Within r²SCAN+U, CrO8Ti2V2 (space group #1) is found to have a unit-cell volume of 268.8 Å³ and a number of formula units Z of 2.
Within MACE-MPA-0 (machine-learned potential), zinc-blende AlP (space group F-43m) is found to have a volume of the conventional unit cell of 165.4 Å³ and a number of formula units Z of 4.
Within SevenNet-l3i5 (machine-learned potential), NbO6Pb2Sn (space group #123) is found to have a cell volume V (Z = 1) of 140.3 Å³.
ordered Rb0.5K2.5Bi (space group #156) was studied in r²SCAN+rVV10, where its unit cell volume equals 360.6 Å³ and its number of atoms in the cell equals 8.